According to r²SCAN+rVV10, a self-trapped hole (STH) in Nb2OF8 (P2/c) has a polaron binding energy of 1.63 eV, an energy level above the valence band maximum of 4.39 eV and a structural distortion energy ΔE_dist of 2.76 eV.
According to r²SCAN+rVV10, a self-trapped hole in 2H-WTe2 (P63/mmc) (remark: no self-trapped carrier was found) has a polaron binding energy of 0.00 eV.
According to r²SCAN, an excess electron self-trapped as a small polaron in tetragonal MgF2 (remark: no self-trapped carrier was found) has a polaron binding energy of 0.00 eV.
According to r²SCAN, a self-trapped hole (STH) in ScAlTeO6 (P-31c) has a polaron binding energy of 0.75 eV, an energy level above the valence band maximum of 1.95 eV, a structural distortion energy ΔE_dist of 1.20 eV and a hopping barrier of 0.13 eV.
At the r²SCAN level, an excess electron self-trapped as a small polaron in alpha-Y2TiO5 shows a polaron binding energy of 0.62 eV, a trap level below the conduction band edge of 1.56 eV, a structural distortion energy ΔE_dist of 0.94 eV and a hopping barrier of 0.17 eV.
At the r²SCAN+rVV10 level, a self-trapped hole (STH) in BaYCuTe3 (Cmcm) (remark: no self-trapped carrier was found) shows a polaron binding energy of 0.00 eV.
At the r²SCAN+rVV10 level, a self-trapped hole in MgHg2S3 (Cmc21) (remark: no self-trapped carrier was found) shows a polaron binding energy of 0.00 eV.
According to r²SCAN, a self-trapped hole (STH) in orthorhombic LaGaO3 (Pnma) has a polaron binding energy of 0.43 eV, an energy level above the valence band maximum of 1.19 eV and a structural distortion energy ΔE_dist of 0.76 eV.
At the r²SCAN+rVV10 level, a self-trapped hole (STH) in Cu2MgSiTe4 (I-42m) (remark: no self-trapped carrier was found) shows a polaron binding energy of 0.00 eV.
According to r²SCAN, a self-trapped hole (STH) in CaZnO2 (Pna21) has a polaron binding energy of 0.40 eV, an energy level above the valence band maximum of 1.04 eV and a structural distortion energy ΔE_dist of 0.64 eV.
According to r²SCAN, an excess electron self-trapped as a small polaron in sinnerite (Cu6As4S9) (remark: no self-trapped carrier was found) has a polaron binding energy of 0.00 eV.
At the r²SCAN level, an excess electron self-trapped as a small polaron in marrite (AgPbAsS3) (remark: the carrier may be free) shows a polaron binding energy of 0.21 eV.
According to r²SCAN+rVV10, an excess electron self-trapped as a small polaron in K4Ru2OCl10 (I4/mmm) has a polaron binding energy of 0.37 eV, a trap level below the conduction band edge of 0.79 eV and a structural distortion energy ΔE_dist of 0.42 eV.
At the r²SCAN+rVV10 level, a self-trapped hole (STH) in CrO3 (Ama2) shows a polaron binding energy of 0.24 eV, an energy level above the valence band maximum of 1.05 eV, a structural distortion energy ΔE_dist of 0.81 eV and a hopping barrier of 0.19 eV.
According to r²SCAN, an excess electron self-trapped as a small polaron in CaGa2As2 (P63/mmc) (remark: no self-trapped carrier was found) has a polaron binding energy of 0.00 eV.
At the r²SCAN level, a self-trapped hole (STH) in BaSF (C2/m) shows a polaron binding energy of 0.57 eV, an energy level above the valence band maximum of 1.28 eV, a structural distortion energy ΔE_dist of 0.71 eV and a hopping barrier of 0.11 eV.